DFT results

| formula | symmetry | functional | remark | net magnetic moment per formula unit [μB] |
|---|---|---|---|---|
| rhombohedral Be<sub>6</sub>CN<sub>3</sub> | R-3m | DFT (r2SCAN) | - | 0.00 |
| monoclinic NiHf<sub>4</sub>B | Pc | DFT (r2SCAN) | - | 0.00 |
| rhombohedral Fe<sub>5</sub>NiO<sub>8</sub> | R-3m | DFT (r2SCAN) | - | 6.00 |
| orthorhombic RePb<sub>2</sub>O<sub>4</sub> | Pbam | DFT (r2SCAN) | - | 0.00 |
| HfCrPt6 | P4/mmm | PBEsol+SOC | another spin order may be lower | 2.84 |
| monoclinic Mo<sub>3</sub>Sc<sub>2</sub>O<sub>12</sub> | P2/c | DFT (r2SCAN) | - | 0.00 |
| trigonal CoGdTeO<sub>6</sub> | P-31c | r2SCAN+U | - | 7.00 |
| hexagonal TiCuS<sub>2</sub> | P6<sub>3</sub>mc | r2SCAN+rVV10 | - | 0.00 |
| monoclinic Ru<sub>2</sub>Ti | P2<sub>1</sub>/m | DFT (r2SCAN) | - | 0.00 |
| orthorhombic InEu<sub>2</sub>C | Cmcm | DFT (r2SCAN) | - | 0.00 |
| tetragonal Cu<sub>4</sub>Os<sub>2</sub>Ti<sub>3</sub> | I4/mmm | DFT-PBE | - | 0.00 |
| trigonal Ga<sub>2</sub>Tl<sub>2</sub>Sb<sub>2</sub>O<sub>7</sub> | P-3m1 | DFT (r2SCAN) | - | 0.00 |
| Fe2NiB | Pnma | DFT (r2SCAN) | - | 5.2 |
| tetragonal AuV | P4/nmm | DFT (r2SCAN) | other calculations of this phase find no net moment | 0.89 |
| CrPt4Pd | Pmmm | DFT-PBEsol | other calculations of this phase find no net moment | 1.2 |
| cubic Mn<sub>2</sub>TaGe | Fm-3m | r2SCAN+rVV10 | another spin order may be lower | 5.17 |
| D03 GaFe<sub>3</sub> | Fm-3m | revPBE | - | 6.53 |
| tetragonal AuCuDy | I4mm | DFT-PBEsol | 4f moments left out | 0.00 |
| hexagonal Hg<sub>3</sub>Ag<sub>2</sub>Y<sub>3</sub> | P-62m | r2SCAN+rVV10 | - | 0.00 |
| tetragonal KSiF<sub>5</sub> | P4<sub>2</sub>/mmc | DFT-PBE | - | 0.00 |
| tetragonal Os<sub>2</sub>Si<sub>3</sub> | P-4c2 | hybrid DFT (HSE06) | - | 0.00 |
| trigonal Pb<sub>2</sub>BO<sub>3</sub>I | P321 | DFT (r2SCAN) | - | 0.00 |
| ZrSn2O4 | P21/c | r2SCAN+rVV10 | - | 0.00 |
| monoclinic Pb<sub>5</sub>Hg<sub>7</sub>Pt<sub>2</sub>Rh<sub>4</sub> | Cm | r2SCAN+rVV10 | - | 0.00 |